Computed values

Sr4NiO6 [R-3c] (at 300 K) was studied in r²SCAN+U, where its lattice contribution to the thermal conductivity equals 4.4 W/m·K, its isotopically pure lattice thermal conductivity equals 4.4 W/m·K, its lattice contribution to the thermal conductivity with 100 nm grains equals 3.2 W/m·K, its lattice component of thermal diffusivity equals 1.8 mm²/s, its isochoric volumetric heat capacity equals 2.43 MJ/(m³ K) and its anharmonic phonon line width in % of frequency (heat-capacity-weighted average) equals 1.8.

CrGeS3 [P21/m] (at 600 K) was studied in r²SCAN+rVV10, where its κL along a equals 4.2 W/m·K, its lattice thermal conductivity along the b axis equals 6.3 W/m·K and its LTC along the c-axis equals 0.69 W/m·K.

Cs2Gd6N2Te7 [C2/m, No. 12] (at T = 600 K) was studied in r²SCAN+rVV10, where its lattice contribution to the thermal conductivity equals 0.56 W/m·K, its isotopically pure lattice thermal conductivity equals 0.56 W/m·K, its lattice contribution to the thermal conductivity with 100 nm grains equals 0.50 W/m·K, its lattice component of thermal diffusivity equals 0.46 mm²/s, its isochoric volumetric heat capacity equals 1.23 MJ/(m³ K) and its anharmonic phonon line width in % of frequency (heat-capacity-weighted average) equals 5.2.

SrRh2(P2O7)2 [P-1] (at 600 K) was studied in r2SCAN, where its lattice contribution to the thermal conductivity equals 1.8 W/m·K, its isotopically pure lattice thermal conductivity equals 1.8 W/m·K, its lattice contribution to the thermal conductivity with 100 nm grains equals 1.7 W/m·K, its lattice component of thermal diffusivity equals 0.62 mm²/s, its isochoric volumetric heat capacity equals 2.96 MJ/(m³ K) and its anharmonic phonon line width in % of frequency (heat-capacity-weighted average) equals 4.9.

Mn5Ge3 [P63/mcm] (at 600 K) was studied in r2SCAN (remark: metallic, and in good metals electrons carry most of the heat; by PBEsol, their part is 7.7 W/(m K) at 300 K; the lattice part leaves out scattering by electrons, so may be too high), where its lattice contribution to the thermal conductivity equals 2.8 W/m·K, its isotopically pure lattice thermal conductivity equals 2.8 W/m·K, its lattice contribution to the thermal conductivity with 100 nm grains equals 2.5 W/m·K, its lattice component of thermal diffusivity equals 0.95 mm²/s, its isochoric volumetric heat capacity equals 2.90 MJ/(m³ K) and its anharmonic phonon line width in % of frequency (heat-capacity-weighted average) equals 2.9.

barium squarate [I4/mcm, No. 140] (at T = 300 K) was studied in r2SCAN, where its lattice contribution to the thermal conductivity equals 3.5 W/m·K, its isotopically pure lattice thermal conductivity equals 3.5 W/m·K, its lattice contribution to the thermal conductivity with 100 nm grains equals 2.4 W/m·K, its lattice component of thermal diffusivity equals 2.0 mm²/s, its isochoric volumetric heat capacity equals 1.74 MJ/(m³ K) and its anharmonic phonon line width in % of frequency (heat-capacity-weighted average) equals 2.8.

Within r2SCAN, NiCr2Se4 [C2/m, No. 12] (at T = 600 K) is found to have a κL along a of 1.6 W/m·K, a lattice thermal conductivity along the b axis of 2.7 W/m·K and a LTC along the c-axis of 2.2 W/m·K.

β-sodium gallate (at T = 300 K) was studied in r2SCAN, where its lattice contribution to the thermal conductivity equals 9.4 W/m·K, its isotopically pure lattice thermal conductivity equals 9.5 W/m·K, its lattice contribution to the thermal conductivity with 100 nm grains equals 6.0 W/m·K, its lattice component of thermal diffusivity equals 3.8 mm²/s, its isochoric volumetric heat capacity equals 2.48 MJ/(m³ K) and its anharmonic phonon line width in % of frequency (heat-capacity-weighted average) equals 1.8.

Within r2SCAN, Ba6ZnRu2O12 [C2/m, No. 12] (at T = 600 K) is found to have a lattice contribution to the thermal conductivity of 2.0 W/m·K, an isotopically pure lattice thermal conductivity of 2.0 W/m·K, a lattice contribution to the thermal conductivity with 100 nm grains of 1.6 W/m·K, a lattice component of thermal diffusivity of 0.78 mm²/s, an isochoric volumetric heat capacity of 2.53 MJ/(m³ K) and an anharmonic phonon line width in % of frequency (heat-capacity-weighted average) of 5.3.

BaMn2(P2O7)2 [P-1, No. 2] (at T = 600 K) was studied in r²SCAN+U, where its κL along a equals 2.1 W/m·K, its lattice thermal conductivity along the b axis equals 2.1 W/m·K and its LTC along the c-axis equals 1.3 W/m·K.

Within r2SCAN, Ba2YInO5 [Cmc2_1, No. 36] (at T = 600 K) is found to have a κL along a of 2.1 W/m·K, a lattice thermal conductivity along the b axis of 1.2 W/m·K and a LTC along the c-axis of 1.0 W/m·K.

Within r2SCAN, BiCdS2Br [C2/m, No. 12] (at T = 300 K) is found to have a κL along a of 0.77 W/m·K, a lattice thermal conductivity along the b axis of 1.5 W/m·K and a LTC along the c-axis of 0.66 W/m·K.

Na5SnP3 [P21/c] (at 300 K) was studied in r2SCAN, where its κL along a equals 0.93 W/m·K, its lattice thermal conductivity along the b axis equals 0.75 W/m·K and its LTC along the c-axis equals 0.72 W/m·K.

Within r²SCAN+rVV10, ordered SrSe0.2S0.8 [C2/m, No. 12] (at T = 600 K) is found to have a lattice contribution to the thermal conductivity of 3.7 W/m·K, an isotopically pure lattice thermal conductivity of 3.7 W/m·K, a lattice contribution to the thermal conductivity with 100 nm grains of 2.6 W/m·K, a lattice component of thermal diffusivity of 2.5 mm²/s, an isochoric volumetric heat capacity of 1.47 MJ/(m³ K) and an anharmonic phonon line width in % of frequency (heat-capacity-weighted average) of 2.6.

Within r2SCAN, Cd3BeS4 [I-42m] (at 300 K) is found to have a κL along a of 6.7 W/m·K, a lattice thermal conductivity along the b axis of 6.7 W/m·K and a LTC along the c-axis of 5.9 W/m·K.

Rb2CoO3 [Cmce, No. 64] (at T = 300 K) was studied in r²SCAN+U, where its lattice contribution to the thermal conductivity equals 1.6 W/m·K, its isotopically pure lattice thermal conductivity equals 1.6 W/m·K, its lattice contribution to the thermal conductivity with 100 nm grains equals 1.2 W/m·K, its lattice component of thermal diffusivity equals 0.87 mm²/s, its isochoric volumetric heat capacity equals 1.85 MJ/(m³ K) and its anharmonic phonon line width in % of frequency (heat-capacity-weighted average) equals 4.4.

Within r²SCAN+rVV10, Li2HgGeSe4 [I-42m] (at 300 K) is found to have a lattice contribution to the thermal conductivity of 1.7 W/m·K, an isotopically pure lattice thermal conductivity of 1.8 W/m·K, a lattice contribution to the thermal conductivity with 100 nm grains of 1.2 W/m·K, a lattice component of thermal diffusivity of 1.1 mm²/s, an isochoric volumetric heat capacity of 1.56 MJ/(m³ K) and an anharmonic phonon line width in % of frequency (heat-capacity-weighted average) of 2.9.

Within r²SCAN+U+rVV10, CdCl2-type cobalt chloride (at T = 300 K) is found to have a lattice contribution to the thermal conductivity of 5.9 W/m·K, an isotopically pure lattice thermal conductivity of 5.9 W/m·K, a lattice contribution to the thermal conductivity with 100 nm grains of 4.4 W/m·K, a lattice component of thermal diffusivity of 3.2 mm²/s, an isochoric volumetric heat capacity of 1.85 MJ/(m³ K) and an anharmonic phonon line width in % of frequency (heat-capacity-weighted average) of 3.1.

Ba3Fe2O6 [I4/mmm, No. 139] (at T = 300 K) was studied in r²SCAN+U, where its lattice contribution to the thermal conductivity equals 5.1 W/m·K, its isotopically pure lattice thermal conductivity equals 5.1 W/m·K, its lattice contribution to the thermal conductivity with 100 nm grains equals 3.5 W/m·K, its lattice component of thermal diffusivity equals 2.2 mm²/s, its isochoric volumetric heat capacity equals 2.27 MJ/(m³ K) and its anharmonic phonon line width in % of frequency (heat-capacity-weighted average) equals 3.1.

Within r²SCAN+U, monoclinic ferric arsenate (at T = 600 K) is found to have a lattice contribution to the thermal conductivity of 2.3 W/m·K, an isotopically pure lattice thermal conductivity of 2.3 W/m·K, a lattice contribution to the thermal conductivity with 100 nm grains of 2.0 W/m·K, a lattice component of thermal diffusivity of 0.77 mm²/s, an isochoric volumetric heat capacity of 2.98 MJ/(m³ K) and an anharmonic phonon line width in % of frequency (heat-capacity-weighted average) of 5.4.

Within r2SCAN, CaBiGaB2O7 [Cmm2, No. 35] (at T = 600 K) is found to have a lattice contribution to the thermal conductivity of 1.5 W/m·K, an isotopically pure lattice thermal conductivity of 1.5 W/m·K, a lattice contribution to the thermal conductivity with 100 nm grains of 1.4 W/m·K, a lattice component of thermal diffusivity of 0.44 mm²/s, an isochoric volumetric heat capacity of 3.31 MJ/(m³ K) and an anharmonic phonon line width in % of frequency (heat-capacity-weighted average) of 6.9.

CaV4O9 [P4/n, No. 85] (at T = 300 K) was studied in r²SCAN+U, where its lattice contribution to the thermal conductivity equals 8.4 W/m·K, its isotopically pure lattice thermal conductivity equals 8.4 W/m·K, its lattice contribution to the thermal conductivity with 100 nm grains equals 5.4 W/m·K, its lattice component of thermal diffusivity equals 3.4 mm²/s, its isochoric volumetric heat capacity equals 2.45 MJ/(m³ K) and its anharmonic phonon line width in % of frequency (heat-capacity-weighted average) equals 1.1.

VAl10 [Fd-3m, No. 227] (at T = 600 K) was studied in r2SCAN (remark: metallic, and in good metals electrons carry most of the heat; the lattice part leaves out scattering by electrons, so may be too high), where its lattice contribution to the thermal conductivity equals 1.4 W/m·K, its isotopically pure lattice thermal conductivity equals 1.4 W/m·K, its lattice contribution to the thermal conductivity with 100 nm grains equals 1.3 W/m·K, its lattice component of thermal diffusivity equals 0.59 mm²/s, its isochoric volumetric heat capacity equals 2.39 MJ/(m³ K) and its anharmonic phonon line width in % of frequency (heat-capacity-weighted average) equals 5.7.

Within r²SCAN+rVV10, ordered Hg0.5Cd0.5Se [P-4m2, No. 115] (at T = 300 K) is found to have a lattice contribution to the thermal conductivity of 0.72 W/m·K, an isotopically pure lattice thermal conductivity of 0.72 W/m·K, a lattice contribution to the thermal conductivity with 100 nm grains of 0.64 W/m·K, a lattice component of thermal diffusivity of 0.51 mm²/s, an isochoric volumetric heat capacity of 1.40 MJ/(m³ K) and an anharmonic phonon line width in % of frequency (heat-capacity-weighted average) of 6.1.

Experimentally, TlGdSe2 (R-3m) has a thermal conductivity of 1.3 W/(m K) (lattice part). TlGdSe2 [R-3m, No. 166] (at T = 300 K) was studied in r²SCAN+rVV10, where its κL along a equals 1.8 W/m·K, its lattice thermal conductivity along the b axis equals 1.8 W/m·K and its LTC along the c-axis equals 1.2 W/m·K.

SrCaZn2F8 [I-4, No. 82] (at T = 300 K) was studied in r2SCAN, where its lattice contribution to the thermal conductivity equals 1.6 W/m·K, its isotopically pure lattice thermal conductivity equals 1.6 W/m·K, its lattice contribution to the thermal conductivity with 100 nm grains equals 1.5 W/m·K, its lattice component of thermal diffusivity equals 0.61 mm²/s, its isochoric volumetric heat capacity equals 2.68 MJ/(m³ K) and its anharmonic phonon line width in % of frequency (heat-capacity-weighted average) equals 6.6.

Y2CSe [R-3m, No. 166] (at T = 600 K) was studied in r2SCAN, where its lattice contribution to the thermal conductivity equals 4.5 W/m·K, its isotopically pure lattice thermal conductivity equals 4.5 W/m·K, its lattice contribution to the thermal conductivity with 100 nm grains equals 3.7 W/m·K, its lattice component of thermal diffusivity equals 2.2 mm²/s, its isochoric volumetric heat capacity equals 1.99 MJ/(m³ K) and its anharmonic phonon line width in % of frequency (heat-capacity-weighted average) equals 3.8.

Within r²SCAN+U, LiNbO3-type manganese metastannate (at T = 600 K) is found to have a κL along a of 5.2 W/m·K, a lattice thermal conductivity along the b axis of 5.2 W/m·K and a LTC along the c-axis of 5.3 W/m·K.

LaCuMgSe3 [P2_1/m, No. 11] (at T = 300 K) was studied in r2SCAN, where its lattice contribution to the thermal conductivity equals 1.8 W/m·K, its isotopically pure lattice thermal conductivity equals 1.8 W/m·K, its lattice contribution to the thermal conductivity with 100 nm grains equals 1.3 W/m·K, its lattice component of thermal diffusivity equals 1.1 mm²/s, its isochoric volumetric heat capacity equals 1.73 MJ/(m³ K) and its anharmonic phonon line width in % of frequency (heat-capacity-weighted average) equals 3.8.

Within r2SCAN, Nb2Ru3Sn2 [R3m, No. 160] (at T = 600 K) is found to have a lattice contribution to the thermal conductivity of 5.1 W/m·K, an isotopically pure lattice thermal conductivity of 5.2 W/m·K, a lattice contribution to the thermal conductivity with 100 nm grains of 3.8 W/m·K, a lattice component of thermal diffusivity of 2.2 mm²/s, an isochoric volumetric heat capacity of 2.33 MJ/(m³ K) and an anharmonic phonon line width in % of frequency (heat-capacity-weighted average) of 1.0.

Within r2SCAN, Ba2Cu(AsO4)2 [C2/m, No. 12] (at T = 600 K) is found to have a lattice contribution to the thermal conductivity of 1.3 W/m·K, an isotopically pure lattice thermal conductivity of 1.3 W/m·K, a lattice contribution to the thermal conductivity with 100 nm grains of 1.1 W/m·K, a lattice component of thermal diffusivity of 0.57 mm²/s, an isochoric volumetric heat capacity of 2.21 MJ/(m³ K) and an anharmonic phonon line width in % of frequency (heat-capacity-weighted average) of 7.0.

Within r²SCAN+rVV10, Cs3Ca2MgCl9 [P-3m1, No. 164] (at T = 300 K) is found to have a lattice contribution to the thermal conductivity of 0.90 W/m·K, an isotopically pure lattice thermal conductivity of 0.91 W/m·K, a lattice contribution to the thermal conductivity with 100 nm grains of 0.83 W/m·K, a lattice component of thermal diffusivity of 0.66 mm²/s, an isochoric volumetric heat capacity of 1.36 MJ/(m³ K) and an anharmonic phonon line width in % of frequency (heat-capacity-weighted average) of 7.6.